Pb0.257Ge0.743Te (Fm-3m), substitutionally disordered alloy by r2SCAN+rVV10 (remark: The cell didn't keep the structure that is given, since the atoms of one kind of site moved 0.17 Å together, so its values are those of a distorted form) → average Pb–Te bond length 3.20 Å, average Ge–Te bond length 3.07 Å
GeSe1.875O0.125 (I-42d), substitutionally disordered alloy by r2SCAN+rVV10 (remark: The cell didn't keep the structure that is given, since its atoms moved up to 0.9 Å from their sites, so its values are those of a distorted form) → average Ge–Se bond length 2.37 Å, average Ge–O bond length 1.79 Å